Computed values

With PBEsol+DMFT, we obtain for V3WNi3Si5 (space group R3m, rhombohedral) a maximum long-time d-shell magnetic moment in the paramagnetic phase of 0.610 μ_B, an instantaneous d-shell moment (maximum over sites) of 2.008 μ_B and a quasiparticle mass enhancement of 1.461.
With PBEsol+DMFT, we obtain for Rh6CuNiAl4 (space group I4/mmm) (-1.5% biaxial strain in the (100) plane) a maximum long-time d-shell magnetic moment in the paramagnetic phase of 0.758 μ_B and an instantaneous d-shell moment (maximum over sites) of 1.148 μ_B.